compound  space group  functional  result
Ti2VGa3  Immm  r2SCAN meta-GGA  plasma frequency 2.93 eV; rms Fermi velocity 3.21 ×10⁵ m/s; resistivity times mean free path 19.1 ×10⁻¹⁶ Ω m²; lowest plasma frequency 2.25 eV; highest plasma frequency 3.93 eV; resistivity times mean free path along best axis 10.6 ×10⁻¹⁶ Ω m²
tetragonal SbTe3  P4/mmm  r2SCAN+rVV10  plasma frequency 9.55 eV; rms Fermi velocity 13.8 ×10⁵ m/s; resistivity times mean free path 7.74 ×10⁻¹⁶ Ω m²; lowest plasma frequency 9.38 eV; highest plasma frequency 9.64 eV; resistivity times mean free path along best axis 7.56 ×10⁻¹⁶ Ω m²
orthorhombic CoGa3  Pnma  r2SCAN meta-GGA  plasma frequency 3.48 eV; rms Fermi velocity 3.96 ×10⁵ m/s; resistivity times mean free path 18.0 ×10⁻¹⁶ Ω m²; lowest plasma frequency 3.29 eV; highest plasma frequency 3.73 eV; resistivity times mean free path along best axis 16.3 ×10⁻¹⁶ Ω m²
tetragonal Mg2IrPt9  P4/mmm  r2SCAN meta-GGA  plasma frequency 4.19 eV; rms Fermi velocity 3.52 ×10⁵ m/s; resistivity times mean free path 11.3 ×10⁻¹⁶ Ω m²; lowest plasma frequency 2.74 eV; highest plasma frequency 4.76 eV; resistivity times mean free path along best axis 9.04 ×10⁻¹⁶ Ω m²
triclinic Mg4Ag2ZnGa2  P-1  r2SCAN meta-GGA  plasma frequency 5.39 eV; rms Fermi velocity 9.16 ×10⁵ m/s; resistivity times mean free path 16.6 ×10⁻¹⁶ Ω m²; lowest plasma frequency 4.83 eV; highest plasma frequency 6.29 eV; resistivity times mean free path along best axis 13.0 ×10⁻¹⁶ Ω m²
Rh5Ir6Cu  Immm  r2SCAN meta-GGA  plasma frequency 4.59 eV; rms Fermi velocity 3.05 ×10⁵ m/s; resistivity times mean free path 8.02 ×10⁻¹⁶ Ω m²; lowest plasma frequency 4.16 eV; highest plasma frequency 4.80 eV; resistivity times mean free path along best axis 7.50 ×10⁻¹⁶ Ω m²
Ca3Pt3Ga8  Immm  r2SCAN meta-GGA  plasma frequency 4.10 eV; rms Fermi velocity 6.17 ×10⁵ m/s; resistivity times mean free path 19.2 ×10⁻¹⁶ Ω m²; lowest plasma frequency 3.46 eV; highest plasma frequency 4.58 eV; resistivity times mean free path along best axis 14.5 ×10⁻¹⁶ Ω m²
cubic TiMnCoPt  F-43m  r2SCAN meta-GGA  plasma frequency 3.66 eV; rms Fermi velocity 4.23 ×10⁵ m/s; resistivity times mean free path 16.0 ×10⁻¹⁶ Ω m²; spin polarisation of current 85 %
MnRh3Al2  P-3m1  r2SCAN meta-GGA  plasma frequency 4.53 eV; rms Fermi velocity 7.19 ×10⁵ m/s; resistivity times mean free path 17.6 ×10⁻¹⁶ Ω m²; lowest plasma frequency 4.16 eV; highest plasma frequency 4.71 eV; resistivity times mean free path along best axis 16.8 ×10⁻¹⁶ Ω m²
CaNb6Sn6  P6/mmm  r2SCAN meta-GGA  plasma frequency 2.57 eV; rms Fermi velocity 3.90 ×10⁵ m/s; resistivity times mean free path 31.8 ×10⁻¹⁶ Ω m²; lowest plasma frequency 1.88 eV; highest plasma frequency 2.85 eV; resistivity times mean free path along best axis 26.6 ×10⁻¹⁶ Ω m²
rhombohedral BaBi2As2  R-3m  r2SCAN+rVV10  plasma frequency 3.93 eV; rms Fermi velocity 7.97 ×10⁵ m/s; resistivity times mean free path 26.4 ×10⁻¹⁶ Ω m²; lowest plasma frequency 1.52 eV; highest plasma frequency 4.69 eV; resistivity times mean free path along best axis 18.7 ×10⁻¹⁶ Ω m²
hexagonal La3HfSb5  P63/mcm  r2SCAN+rVV10  plasma frequency 3.00 eV; rms Fermi velocity 5.76 ×10⁵ m/s; resistivity times mean free path 39.9 ×10⁻¹⁶ Ω m²; lowest plasma frequency 1.60 eV; highest plasma frequency 4.67 eV; resistivity times mean free path along best axis 20.0 ×10⁻¹⁶ Ω m²